Within MACE-MPA-0 (machine-learned potential), Al4Se3S2 [C2/m] (on the lattice of In4Se3S2) (remark: without LO-TO splitting) is found to have a top optical phonon of 299 cm⁻¹.
Within PET-OMAD-S (machine-learned potential), the Y-Au-Cu compound YAu₄Cu₂ [I4/mmm, No. 139] (remark: without LO-TO splitting) is found to have a top optical phonon of 187 cm⁻¹.